Simulation summary

At the DFT (r2SCAN) level, rocksalt cadmium selenide shows a volume of the unit cell (Z = 4) of 184.8 Å³.
According to rev-vdW-DF2, yttrium boride (Y2B) (R-3m, #166) has a volume of the unit cell (hexagonal axes) of 221.2 Å³ and a number of formula units Z of 3.
According to DFT (r2SCAN), Ag2Ga2TeSe3 (C2) has a volume of the unit cell of 420.1 Å³, a number of atoms in the cell of 16 and a volume per atom of 26.25 Å³.
According to DFT (PBEsol), Ga3PAs2 (Cmc2_1, #36) has a volume of the unit cell of 521.6 Å³ and a number of atoms in the cell of 24.
At the SevenNet-l3i5 (machine-learned potential) level, W3Ni2Al4 (C222) shows a volume of the unit cell (Z = 2) of 259.1 Å³.
According to DFT (r2SCAN), strontium palladium hydride (Sr2PdH5) (I4mm, #107) has a volume of the unit cell (Z = 2) of 207.0 Å³.
At the DFT (PBEsol) level, RuNiCu5Al intermetallic (Pmm2, #25) shows a volume of the unit cell of 94.58 Å³ and a number of formula units Z of 1.
According to DFT (r2SCAN), Zn3InAlSeS5 (R3, #146) has a volume of the unit cell (hexagonal axes, 33 atoms) of 728.2 Å³ and a volume per atom of 22.07 Å³.
At the DFT (r2SCAN) level, Tc3Pt (P63/mmc) shows a volume of the unit cell of 114.8 Å³, a number of atoms in the cell of 8 and a volume per atom of 14.35 Å³.
At the LAK level, lead tin selenide (PbSn4Se5) (I4/mmm, #139) shows a volume of the unit cell of 609.2 Å³ and a number of formula units Z of 2.
At the DFT (PBEsol) level, iron zirconium germanide (Fe2ZrGe2) (I4/mmm, #139) shows a volume of the unit cell (Z = 2) of 145.3 Å³.
At the hybrid DFT (HSE06) level, Ca3PSb (Pmmn, #59) shows a volume of the unit cell (10 atoms) of 290.4 Å³ and a volume per atom of 29.04 Å³.
According to BEEF-vdW, GdB6 (gadolinium hexaboride) (Pm-3m, #221) has a volume of the unit cell of 69.72 Å³, a number of atoms in the cell of 7 and a volume per atom of 9.960 Å³.
At the MACE-MPA-0 (machine-learned potential) level, gallium scandium oxide (GaSc3O6) (R3, #146) shows a volume of the unit cell (hexagonal axes, Z = 3) of 344.6 Å³ and a volume per atom of 11.49 Å³.
At the DFT (r2SCAN) level, strontium tin fluoride (SrSnF6) (P312, #149) shows a volume of the unit cell of 136.3 Å³ and a number of formula units Z of 1.
According to MACE-MPA-0 (machine-learned potential), Nb8Pd (I4/mmm) has a volume of the unit cell of 321.4 Å³, a number of formula units Z of 2 and a volume per atom of 17.86 Å³.